[r2SCAN meta-GGA] CuF7P (space group Imma, no. 74): bulk modulus K = 20 GPa